* Pd6Au5Sb [Immm]: DFT-r2SCAN ρλ along the worst axis 18.0 ×10⁻¹⁶ Ω m²
* CoMn2B2 [#127]: DFT-r2SCAN electric field gradient Vzz at Mn 1.30 ×10²¹ V/m², asymmetry parameter η of the Mn EFG tensor 0.76, magnitude of the Mn quadrupole coupling constant 10.4 MHz, highest nuclear quadrupole resonance frequency of manganese 2.86 MHz, electric field gradient Vzz at Co 1.09 ×10²¹ V/m², asymmetry parameter η of the Co EFG tensor 0.00
* V2O5 [C2/m], Cl on O's site, site 4i at 0.15 0 0.48: r2SCAN+rVV10 with HSE06 band edges (remark: further charges may be stable) transition level ε(1+/0) measured from the VBM 2.67 eV, transition level ε(1+/0) measured down from the CBM 0.47 eV
* Fe21O23 [P1]: r2SCAN+U+rVV10 K0 167 GPa
* M'-TaLuO4 [#13]: the study of doping limits (r2SCAN, against HSE06's band edges) n-type doping limit below the conduction band minimum 0.48 eV, p-type pinning energy relative to the VBM 1.28 eV
* β-PbF2 (111)/orthorhombic PbBi2S4 (100) interface, coincidence cell 2: r2SCAN+rVV10 work of separation W_sep 0.532 J m-2, minimum interfacial distance 2.41 Å, interface dipole -0.121 eV
* ZrScP2 [#166]: DFT-HSE06 (remark: without LO-TO splitting) ω_max(Γ) 362 cm⁻¹
* YLiOTe [#129]: r2SCAN shifted to the HSE06 gap ordinary refractive index at 589 nm 2.60, real part of the refractive index for E ∥ c at 589 nm 2.48
* Ca3SeS2 [#164], S_Se defect, Δμ at the growth limit of lowest defect ΔHf: r2SCAN with HSE06 band edges defect formation energy at mid-gap -0.05 eV
* RuV7 [#139], uniaxially strained by -4.5% along [001]: DFT (LDA) DOS within ~0.2 eV of EF 0.992 states/eV per atom
* Zn3SeTe2 [#21], biaxially strained by +1.5% in the (001) plane: PBE0 calculated lowest direct bandgap 1.582 eV
* SnBa3TeS4 [#63], La_Ba defect, 4c site (0, 0.05, 0.25), most favorable growth conditions for this defect: r2SCAN+rVV10 with HSE06 band edges defect formation energy at mid-gap 0.80 eV